Crystal, Symmetry, Theory, Result
GeSi₃C₃Sn, P3m1, rev-vdW-DF2, unit cell volume 114.2 Å³; number of atoms in the cell 8
Ge₂Sn, P3̄m1, PET-OMAD-S (machine-learned potential), unit cell volume (Z = 2) 159.8 Å³
LaCu₂Si₂, I4/mmm, DFT (r2SCAN), unit cell volume (10 atoms) 170.4 Å³; volume per atom 17.04 Å³
Ca₂Nb₂O₇ (calcium pyroniobate), C2/m, DFT (r2SCAN), unit cell volume 351.8 Å³; number of atoms in the cell 22
Y(CO₃)₂, I4̄2d, DFT (r2SCAN), unit cell volume 415.4 Å³; number of atoms in the cell 36
InSe2, C2/m, BEEF-vdW, unit cell volume 348.1 Å³; number of formula units Z 4
NiAs-type nickel bismuthide, -, AM05, unit cell volume (Z = 2) 76.37 Å³; volume per atom 19.09 Å³
ordered AlP₀.₈₇₅As₀.₁₂₅, P3m1, DFT (PBEsol), unit cell volume 331.9 Å³; number of atoms in the cell 16; volume per atom 20.74 Å³
La2CeO5, R-3m, DFT (r2SCAN), "unit cell volume (hexagonal axes, Z = 6) 734.4 Å³"
IrPdAl₄, C2/m, DFT (r2SCAN), unit cell volume 172.5 Å³; number of atoms in the cell 12
TiAuAl, F-43m, DFT-LDA, unit cell volume (12 atoms) 214.4 Å³
MgCd₂ZnTe₄, I4̄2m, DFT (r2SCAN), unit cell volume 529.9 Å³; number of formula units Z 2